Simulation summary

Compound & Space group & Case & Functional & DOS within ~0.2 eV of EF [states/eV per atom] & Spin polarization near the Fermi level [%] & Highest spin moment of any atom [μ_B] \\
\hline
alpha-Sr2VO4 & I4/mmm, no. 139 & (100) in-plane biaxial strain of +2.4%, no out-of-plane cell relaxation & AM05 & 0.346 & 83.31 & 0.761 \\